First-principles data

LaPd4Ga2Al intermetallic (space group R-3m) was studied in r2SCAN, where its plasma frequency equals 5.30 eV, its square root of the mean-square Fermi velocity equals 6.21 ×10⁵ m/s, its ρ_0λ product equals 11.7 ×10⁻¹⁶ Ω m², its smallest principal plasma frequency equals 3.75 eV, its max. plasma freq. equals 5.92 eV and its electrical resistivity times electron mean free path (ρ·λ) for transport along the best axis equals 9.33 ×10⁻¹⁶ Ω m².

Within PET-OMat-S (machine-learned potential), CrCo2 intermetallic (space group Cmcm) (+2% biaxial strain parallel to (001)) is found to have a ΔE vs. the undeformed cell of 11.50 meV per atom and an avg. in-plane stress (+ = tension) of 8.388 GPa.

PdFeTeO6 (space group P42nm) was studied in r2SCAN+U, where its N_V (300 K) equals 3.2e+20 cm⁻³, its splitting between the top valence band and the next same-spin band equals 0.05 eV and its absolute energy difference between the majority- and minority-spin VBMs equals 1.02 eV.

Within r2SCAN, the (0001) surface plane of Fe2Co3Al intermetallic (space group P-3m1) is found to have a surface formation energy of 2.9 J m-2.

Within PET-MAD-S 1.6 (machine-learned potential), BaPdZn2Al intermetallic (space group Imm2) (at 2 gigapascals) (remark: without LO-TO splitting) is found to have a highest-frequency Γ mode without LO–TO splitting of 283 1/cm.

Na3Sc2UTe6 (sodium scandium uranium telluride) (space group C2/m) was studied in r2SCAN+rVV10, where its heat of formation equals -1.3 eV per atom.

Within LDA, MgWS4 (space group P2/c) (-4.5% biaxial strain in the (100) plane) (remark: without LO-TO splitting) is found to have a highest-frequency Γ mode without LO–TO splitting of 466 1/cm.

Within HSE06, CsSnIO6 (space group P312) is found to have a theoretical VBM–CBM gap of 4.2 eV.

Within r2SCAN+rVV10, TiGeTe (space group P4/nmm) is found to have a plasma frequency of 2.96 eV, a square root of the mean-square Fermi velocity of 5.31 ×10⁵ m/s, a ρ_0λ product of 31.4 ×10⁻¹⁶ Ω m², a smallest principal plasma frequency of 1.13 eV, a max. plasma freq. of 3.53 eV and an electrical resistivity times electron mean free path (ρ·λ) for transport along the best axis of 22.5 ×10⁻¹⁶ Ω m².

Within r2SCAN + SOC, negative charge carriers (e⁻) in bromine nitrate (NO3Br) (space group P212121) is found to have a Seebeck coefficient S at T = 300 K and doping concentration 1e+18 cm⁻³ of -648 μV K⁻¹, a Seebeck coefficient S at T = 300 K and doping concentration 1e+19 cm⁻³ of -450 μV K⁻¹, a Seebeck coefficient S at T = 300 K and doping concentration 1e+20 cm⁻³ of -256 μV K⁻¹ and a Seebeck coefficient S at T = 300 K and doping concentration 1e+21 cm⁻³ of -98 μV K⁻¹.

La6Pd13Zn4 (space group Im-3m) was studied in r2SCAN (remark: without LO-TO splitting), where its highest-frequency Γ mode without LO–TO splitting equals 190 1/cm.

Within r2SCAN, OsNpPN (space group P4/nmm) is found to have a bare Drude plasma energy of 2.70 eV, a lowest unscreened intraband plasma energy over electric-field directions of 1.71 eV, a lowest-energy plasmon of 19.23 eV, a solar-weighted absorptance of an optically thick sample of 55 %, a visible light transmission (VLT) through a 10 nm film of 36 % and a hyperbolic bandwidth of 0.00 eV.